HSE gives Al4N2AsSb [Pmm2] (+2% biaxial strain in the (100) plane) a calculated bandgap energy of 0.0 eV.
r²SCAN predicts that Sc4C2O [R-3m] has an unscreened free-carrier plasma energy ħω_p of 2.74 eV, a minimum Drude plasma frequency over polarization directions of 0.87 eV, an energy of the lowest-lying plasmon of 7.31 eV, a solar absorptivity of the opaque material of 63 %, a visible transmittance T$_{vis}$ at a film thickness of 10 nm of 46 % and an energy width ΔE of the hyperbolic window of 0.30 eV.
r²SCAN gives Mg$_{2}$CuAl [P4mm] a formation energy from the elements of -0.1 eV atom⁻¹.
r²SCAN gives Sr$_{2}$MgPd$_{3}$Sn$_{4}$ [P$\bar{4}$m2] an optical dielectric constant (real part, 633 nm) of -9.0 and an optical dielectric constant (imaginary part, 633 nm) of 8.5.
GGA-PBEsol gives Fr$_{2}$TlInCl$_{6}$ [Fm$\bar{3}$m] a min. optical phonon freq. at Γ (imag. as negative) of -27.66 cm⁻¹, a mean electronic dielectric constant ε$_{∞}$ of 3.562, a static refractive index n(0) averaged over directions of 1.887 and a double refraction (n$_{e}$ − n$_{o}$) of 0.000.
r²SCAN gives Cd$_{2}$Ga$_{2}$Se$_{5}$ [P2$_{1}$] a shear modulus G of 19 GPa and a Young's modulus of 48 GPa.
r²SCAN predicts that NaRhGeO4 [Imma] has a bulk modulus K of 156 GPa.
r²SCAN gives NbVAu [Cm] an orbital-resolved DOS at E$_{F}$ for Nb 4d (eV⁻¹ per Nb atom) of 0.85, an orbital-resolved DOS at E$_{F}$ for V 3d (eV⁻¹ per V atom) of 0.91 and an orbital-resolved DOS at E$_{F}$ for Au 5d (eV⁻¹ per Au atom) of 0.12.
r²SCAN gives YAgS$_{2}$ [P2/m] an Ag–S nearest-neighbor distance of 2.48 Å and an Y–S nearest-neighbor distance of 2.73 Å.
r²SCAN gives a Sr$_\text{Li}^{0}$ center in Li$_{3}$SrNb$_{4}$O$_{12}$ [Im$\bar{3}$] (40-atom simulation cell) a density of states within about 0.4 eV of the Fermi energy of 0.179 states/eV per atom.
SCAN gives SnGe$_{12}$Si$_{3}$ [P3m1] a volume per atom of 23 Å³ per atom.
r²SCAN predicts that Au$_{4}$Zn$_{5}$ [C2/m] has a density of states at the Fermi energy including spin-orbit interaction of 0.25 per eV per atom.
r²SCAN gives MgMnAuTe6 [Pca21] (remark: with spin-orbit coupling) a signed distance to the hull of all other phases (positive above) of 63 meV atom⁻¹.
HSE gives Cd$_{3}$TeSe$_{2}$ [Fdd2] a calculated bandgap energy of 1.4 eV.
r2SCAN with HSE06 band edges gives crystalline NbZrC2 on amorphous ZrO2 with 7 O/nm² between them (remark: a learned potential made the glass; doubtful) a barrier height Φ$_{Bp}$ of 4.204 eV.
r2SCAN with HSE06 band edges gives a Sc$_\text{Cu}$ center in hexagonal delafossite copper scandium oxide (at the allowed chemical potentials that minimize its formation energy) (remark: further charges may be stable) a formation energy at the VBM for charge state -4 of 17.70 eV.
PET-OMat-S (machine-learned potential) predicts that K$_{2}$PdH$_{2}$ [I4/mmm] has a min. optical phonon freq. at Γ (imag. as negative) of 78.44 cm⁻¹.
r²SCAN predicts that SrAuAs [P6$_{3}$/mmc] has a unit-cell edge length a of 4.487 Å, a lattice parameter c of 8.538 Å, a ρ of 8.019 g/cm³, a ⟨d$_{NN}$⟩ of 2.846 Å and an average nearest-neighbor distance around Sr (CN = 12) of 3.357 Å.
r²SCAN predicts that SrAuGa [P6$_{3}$/mmc] has an imaginary part of the interband dielectric function at 3 eV of 2.3 and an imaginary part of the interband dielectric function at 5 eV of 5.6.
r²SCAN predicts that Ru$_{2}$ZrSn [Fm$\bar{3}$m] (at 600 kelvin) has a cutoff frequency for 50% of the phonon heat transport in 100 nm grains of 136 cm⁻¹ and a cutoff frequency for 90% of the phonon heat transport in 100 nm grains of 197 cm⁻¹.
r2SCAN-L gives PdNi$_{6}$Si$_{4}$ [P3m1] (remark: doubtful: it includes the strain energy of another functional's geometry) a formation energy from the elements of -0.3 eV atom⁻¹.
r²SCAN predicts that Sr$_{4}$MgNb$_{3}$O$_{12}$ [Im$\bar{3}$m] has a bulk modulus K of 163 GPa.
r²SCAN predicts that PdCu$_{6}$Sn [P$\bar{6}$m2] has a n(Sn 5p) per atom summed over filled states of 3.3 and a barycentre of the filled part of the Sn 5p band referenced to the Fermi energy of -4.33 eV.
r2SCAN+U gives FeTaO4 [Cmmm] a mean local plus induced spin moment per Fe atom of 5 μ_B.